DFT results

With GGA-PBEsol, we obtain for YFe₂O₆ (yttrium iron oxide) [P3̄1m] (remark: other calculations of this phase find no net moment) a net magnetic moment per formula unit of 5.00 μB. Calculations on Mg₂CdTe₃ (magnesium cadmium telluride) [P4₂/mmc] with r²SCAN yield a net moment of 0.00 μB per formula unit. Calculations on As₂Bi₃Sb [Cmc2₁] with r²SCAN yield a net moment per formula unit of 0.00 μB. Calculations on ZrUS2Se2 [Pmn21] with r²SCAN+SOC (remark: another spin order may be lower) yield a net magnetic moment of 1.91 μB/formula unit. Calculations on Rb2KYF6 [Fm-3m] with HSE yield a net magnetic moment of 0.00 μB per formula unit. With BEEF-vdW, we obtain for Ru3Rh2Co2 [R-3m] (remark: another spin order may be lower) a total spin moment of 3.53 μB/formula unit. Calculations on MnTiF₇ (manganese titanium fluoride) [C2/c] with r²SCAN+U (remark: the magnetic order is undecided) yield a net magnetic moment of 0.00 μB/formula unit. Calculations on SrSiP2 [C2/c] with r²SCAN yield a magnetic moment of 0.00 μB per formula unit. Calculations on K3AgTi2O6 [Amm2] with r²SCAN yield a net magnetic moment per formula unit of 0.00 μB. Calculations on Cu₂P₈S₇Y₁₆ [P3̄m1] with r²SCAN yield a total magnetic moment of 0.00 μB/formula unit. Calculations on MoS₃SeW [P3m1] with r²SCAN+rVV10 yield a total spin moment per formula unit of 0.00 μB. With r²SCAN, we obtain for RaZnPF [P4/nmm] a total spin moment of 0.00 μB/formula unit. With DFT-LDA, we obtain for Sr₂TiMnO₆ (strontium titanium manganese oxide) [Fm3̄m] (remark: not the ground state) a total spin moment of 3.0 μB per formula unit. Calculations on Cr₈B (chromium boride) [Cmcm] with r²SCAN yield a net moment of 0.00 μB/formula unit. Calculations on intermetallic WFe₃Pd₄ [I4/mmm] with r²SCAN yield a net magnetic moment of 7.9 μB per formula unit. Calculations on CsCdIn₃P₄ (cesium cadmium indium phosphide) [Cm] with HSEsol yield a magnetic moment of 0.00 μB/formula unit. Calculations on indium(III) antimonide [C2/m] with r²SCAN+rVV10 yield a total magnetic moment per formula unit of 0.00 μB. With r²SCAN, we obtain for Rb₂HfO₃ (rubidium hafnium oxide) [C2/m] a net moment of 0.00 μB/formula unit. With r²SCAN, we obtain for CuSc17Ir6O36 [P1] (remark: the magnetic order is undecided) a net magnetic moment per formula unit of 2.00 μB. With r²SCAN, we obtain for KFeZr2F11 [C2/m] (remark: another spin order may be lower) a magnetic moment of 4.00 μB/formula unit. With r²SCAN, we obtain for intermetallic Li₂CuSn₂ [I4₁/amd] a total magnetic moment of 0.00 μB per formula unit. Calculations on C₄O₅Zr [Pm] with r²SCAN+rVV10 yield a total magnetic moment of 0.00 μB per formula unit. Calculations on AgAu3I4 [C2] with HSEsol yield a magnetic moment of 0.00 μB per formula unit. With rev-vdW-DF2, we obtain for Ge₂SnTe₃ [P3m1] a magnetic moment per formula unit of 0.00 μB. Calculations on MnCo₂TiF₁₀ (manganese cobalt titanium fluoride) [P2₁/c] with PBE+U (remark: another spin order may be lower) yield a total magnetic moment of 0.99 μB/formula unit. Calculations on intermetallic RuCo₂ [P3̄m1] with GGA-PBE (remark: doubtful; another spin order may be lower) yield a total magnetic moment of 2.96 μB/formula unit. With r²SCAN, we obtain for Tc₂Si (technetium silicide) [Pnma] a net magnetic moment of 0.00 μB per formula unit. With r²SCAN, we obtain for thallium hexafluoroaluminate [I4/mmm] a magnetic moment of 0.00 μB/formula unit. With r²SCAN, we obtain for LaAuO₂ (lanthanum gold oxide) [P6₃/mmc] a total magnetic moment per formula unit of 0.00 μB. With r²SCAN, we obtain for RbKFe₄S₆ (rubidium potassium iron sulfide) [Amm2] a net moment of 0.00 μB per formula unit. Calculations on intermetallic Ta₅Fe [P4/mmm] with r²SCAN+rVV10 (remark: other calculations of this phase find no net moment) yield a net magnetic moment of 0.59 μB/formula unit. With r²SCAN, we obtain for MnPdPtO6 [P-31c] a magnetic moment of 0.00 μB/formula unit.